{"formula": "CaYPd4In2 intermetallic", "sg": "P-6m2", "case": "(10-11)-oriented surface, terminated by a half layer of In over Ca", "xc": "r2SCAN", "WF [eV]": 3.1}
{"formula": "beryllium fluoride", "sg": "I4_1/a", "xc": "an optimally tuned hybrid (PBE-based)", "calculated Eg^dir − Eg (optimally tuned hybrid) [eV]": 0.00, "optimally tuned αSR [%]": 50.6, "spread of the Wannier function used for tuning [Å²]": 0.53}
{"formula": "Nb3Ni2Si", "sg": "Fd-3m", "xc": "r2SCAN", "Nb 4d electron count per atom (filled states)": 4.3, "normalized first moment of the occupied Nb 4d projected density of states about EF [eV]": -2.27, "Ni 3d electron count per atom (filled states)": 8.8, "normalized first moment of the occupied Ni 3d projected density of states about EF [eV]": -2.55, "Si 3p electron count per atom (filled states)": 3.1, "normalized first moment of the occupied Si 3p projected density of states about EF [eV]": -4.29}
{"formula": "LiB13C2", "sg": "Imma", "case": "holes", "xc": "r²SCAN + spin-orbit coupling", "maximum PF/τ at room temperature [×10¹⁰ W/(m K² s)]": 9.8, "maximum PF/τ at 600 K [×10¹⁰ W/(m K² s)]": 33, "maximum PF/τ at 900 K [×10¹⁰ W/(m K² s)]": 57}